Calculated properties

GeTa2O6 [Cc, No. 9], absolute temperature 300 K
functional: DFT (r2SCAN)
wavenumber below which modes carry 50% of the heat in a polycrystal with 100 nm grains: 64 cm^-1
wavenumber below which modes carry 90% of the heat in a polycrystal with 100 nm grains: 269 cm^-1

SrTiTeO6 [P-31c, No. 163], absolute temperature 300 K
functional: DFT (r2SCAN)
wavenumber below which modes carry 50% of the heat in a polycrystal with 100 nm grains: 75 cm^-1
wavenumber below which modes carry 90% of the heat in a polycrystal with 100 nm grains: 219 cm^-1

KCrSe2 [R-3m], at 600 K
functional: DFT (r2SCAN)
wavenumber below which modes carry 50% of the heat in a polycrystal with 100 nm grains: 89 cm^-1
wavenumber below which modes carry 90% of the heat in a polycrystal with 100 nm grains: 148 cm^-1

Cs2Nb3O5Cl7 [C2/c], at 300 K
functional: r²SCAN+rVV10
wavenumber below which modes carry 50% of the heat in a polycrystal with 100 nm grains: 205 cm^-1
wavenumber below which modes carry 90% of the heat in a polycrystal with 100 nm grains: 727 cm^-1

Ca2Ga2O2Se3 [P-3m1, No. 164], absolute temperature 300 K
functional: r²SCAN+rVV10
wavenumber below which modes carry 50% of the heat in a polycrystal with 100 nm grains: 75 cm^-1
wavenumber below which modes carry 90% of the heat in a polycrystal with 100 nm grains: 177 cm^-1

angelellite (Fe4O3(AsO4)2), absolute temperature 600 K
functional: r²SCAN+U
wavenumber below which modes carry 50% of the heat in a polycrystal with 100 nm grains: 79 cm^-1
wavenumber below which modes carry 90% of the heat in a polycrystal with 100 nm grains: 241 cm^-1

AgGe2As3 [Cc, No. 9], absolute temperature 300 K
functional: DFT (r2SCAN)
wavenumber below which modes carry 50% of the heat in a polycrystal with 100 nm grains: 48 cm^-1
wavenumber below which modes carry 90% of the heat in a polycrystal with 100 nm grains: 115 cm^-1

LaYS3 [P2_1/m, No. 11], absolute temperature 600 K
functional: DFT (r2SCAN)
wavenumber below which modes carry 50% of the heat in a polycrystal with 100 nm grains: 50 cm^-1
wavenumber below which modes carry 90% of the heat in a polycrystal with 100 nm grains: 145 cm^-1

Rb2Al2Sb3 [C2/m, No. 12], absolute temperature 300 K
functional: r²SCAN+rVV10
wavenumber below which modes carry 50% of the heat in a polycrystal with 100 nm grains: 41 cm^-1
wavenumber below which modes carry 90% of the heat in a polycrystal with 100 nm grains: 89 cm^-1

SrGa2S4 [Fddd, No. 70], absolute temperature 300 K
functional: DFT (r2SCAN)
wavenumber below which modes carry 50% of the heat in a polycrystal with 100 nm grains: 47 cm^-1
wavenumber below which modes carry 90% of the heat in a polycrystal with 100 nm grains: 111 cm^-1

ZnCoGeO4 [P4_122, No. 91], absolute temperature 600 K
functional: r²SCAN+U
wavenumber below which modes carry 50% of the heat in a polycrystal with 100 nm grains: 79 cm^-1
wavenumber below which modes carry 90% of the heat in a polycrystal with 100 nm grains: 192 cm^-1

MnV4O12 [C2, No. 5], absolute temperature 300 K
functional: r²SCAN+U
wavenumber below which modes carry 90% of the heat in a polycrystal with 100 nm grains: 376 cm^-1

Na2Cu2Si4O11 [P-1], at 300 K
functional: DFT (r2SCAN)
wavenumber below which modes carry 50% of the heat in a polycrystal with 100 nm grains: 79 cm^-1
wavenumber below which modes carry 90% of the heat in a polycrystal with 100 nm grains: 326 cm^-1

Na3LiP2O7 [C222_1, No. 20], absolute temperature 300 K
functional: DFT (r2SCAN)
wavenumber below which modes carry 90% of the heat in a polycrystal with 100 nm grains: 475 cm^-1

Sr3CuFe2O8 [Pmm2], at 300 K
functional: r²SCAN+U
wavenumber below which modes carry 50% of the heat in a polycrystal with 100 nm grains: 199 cm^-1
wavenumber below which modes carry 90% of the heat in a polycrystal with 100 nm grains: 430 cm^-1

PbB2O3F2 [P31m, No. 157], absolute temperature 300 K
functional: DFT (r2SCAN)
wavenumber below which modes carry 50% of the heat in a polycrystal with 100 nm grains: 167 cm^-1
wavenumber below which modes carry 90% of the heat in a polycrystal with 100 nm grains: 577 cm^-1

ScTaSi2O8 [I-4m2, No. 119], absolute temperature 600 K
functional: DFT (r2SCAN)
wavenumber below which modes carry 50% of the heat in a polycrystal with 100 nm grains: 114 cm^-1
wavenumber below which modes carry 90% of the heat in a polycrystal with 100 nm grains: 399 cm^-1

Sr2ZnGe2O7 melilite, absolute temperature 300 K
functional: DFT (r2SCAN)
wavenumber below which modes carry 50% of the heat in a polycrystal with 100 nm grains: 61 cm^-1
wavenumber below which modes carry 90% of the heat in a polycrystal with 100 nm grains: 385 cm^-1

KCaBe2(BO3)2F [P-31c, No. 163], absolute temperature 600 K
functional: DFT (r2SCAN)
wavenumber below which modes carry 50% of the heat in a polycrystal with 100 nm grains: 120 cm^-1
wavenumber below which modes carry 90% of the heat in a polycrystal with 100 nm grains: 657 cm^-1

La2MnZrS6 [P2_1/c, No. 14], absolute temperature 300 K
functional: DFT (r2SCAN)
wavenumber below which modes carry 50% of the heat in a polycrystal with 100 nm grains: 49 cm^-1
wavenumber below which modes carry 90% of the heat in a polycrystal with 100 nm grains: 150 cm^-1

Hf5Ge3 [P6_3/mcm, No. 193], absolute temperature 300 K
functional: DFT (r2SCAN)
wavenumber below which modes carry 50% of the heat in a polycrystal with 100 nm grains: 71 cm^-1
wavenumber below which modes carry 90% of the heat in a polycrystal with 100 nm grains: 158 cm^-1

BaAu2GeSe4 [I222], at 300 K
functional: r²SCAN+rVV10
wavenumber below which modes carry 50% of the heat in a polycrystal with 100 nm grains: 29 cm^-1
wavenumber below which modes carry 90% of the heat in a polycrystal with 100 nm grains: 75 cm^-1

sulvanite-type Cu3TaSe4 [P-43m], at 600 K
functional: DFT (r2SCAN)
wavenumber below which modes carry 50% of the heat in a polycrystal with 100 nm grains: 36 cm^-1
wavenumber below which modes carry 90% of the heat in a polycrystal with 100 nm grains: 67 cm^-1

CaSnB2S6 [R-3, No. 148], absolute temperature 300 K
functional: DFT (r2SCAN)
wavenumber below which modes carry 50% of the heat in a polycrystal with 100 nm grains: 59 cm^-1
wavenumber below which modes carry 90% of the heat in a polycrystal with 100 nm grains: 174 cm^-1

FeTaTe3 [P2_1/m, No. 11], absolute temperature 600 K
functional: r²SCAN+rVV10
wavenumber below which modes carry 50% of the heat in a polycrystal with 100 nm grains: 42 cm^-1
wavenumber below which modes carry 90% of the heat in a polycrystal with 100 nm grains: 80 cm^-1

Cd4SeS3 [Pmn2_1, No. 31], absolute temperature 300 K
functional: r²SCAN+rVV10
wavenumber below which modes carry 50% of the heat in a polycrystal with 100 nm grains: 39 cm^-1
wavenumber below which modes carry 90% of the heat in a polycrystal with 100 nm grains: 97 cm^-1

In2S3 [Cmc2_1, No. 36], absolute temperature 600 K
functional: r²SCAN+rVV10
wavenumber below which modes carry 50% of the heat in a polycrystal with 100 nm grains: 43 cm^-1
wavenumber below which modes carry 90% of the heat in a polycrystal with 100 nm grains: 98 cm^-1

SC16 GaAs, absolute temperature 600 K
functional: DFT (r2SCAN)
wavenumber below which modes carry 50% of the heat in a polycrystal with 100 nm grains: 60 cm^-1
wavenumber below which modes carry 90% of the heat in a polycrystal with 100 nm grains: 140 cm^-1

NaBeSb [P63/mmc], at 300 K
functional: DFT (r2SCAN)
wavenumber below which modes carry 50% of the heat in a polycrystal with 100 nm grains: 87 cm^-1
wavenumber below which modes carry 90% of the heat in a polycrystal with 100 nm grains: 251 cm^-1

V3S4 [P6_3/m, No. 176], absolute temperature 600 K
functional: DFT (r2SCAN)
wavenumber below which modes carry 50% of the heat in a polycrystal with 100 nm grains: 74 cm^-1
wavenumber below which modes carry 90% of the heat in a polycrystal with 100 nm grains: 132 cm^-1

Sr2SiTe2Se2 [P21/m], at 300 K
functional: r²SCAN+rVV10
wavenumber below which modes carry 50% of the heat in a polycrystal with 100 nm grains: 49 cm^-1
wavenumber below which modes carry 90% of the heat in a polycrystal with 100 nm grains: 138 cm^-1

MgZr(BO3)2 [R-3, No. 148], absolute temperature 300 K
functional: DFT (r2SCAN)
wavenumber below which modes carry 50% of the heat in a polycrystal with 100 nm grains: 118 cm^-1
wavenumber below which modes carry 90% of the heat in a polycrystal with 100 nm grains: 285 cm^-1